With PBEsol, we obtain for SrMg3O4 (space group Cmmm) a cell volume V (16 atoms) of 181.3 Å³ and a volume per atom of 11.33 Å³. Calculations on Bi2Te3 (space group #167) with r2SCAN yield a unit cell volume (hexagonal axes) of 1154 Å³ and a number of formula units Z of 6. Calculations on zinc-blende CdTe (space group F-43m) with HSE06 yield a unit cell volume of 282.7 Å³ and a number of formula units Z of 4. With PBE, we obtain for NbAl (space group #187) a unit cell volume (2 atoms) of 34.69 Å³.